Calculated properties

Formula, Symmetry, Functional, Quadrupole splitting of ¹¹⁹Sn [mm/s]
Cs2SnH2Cl4, C2/m, r2SCAN+rVV10, 4.34
Ruddlesden–Popper Cs2SnI2Cl2, -, r2SCAN+rVV10, 0.49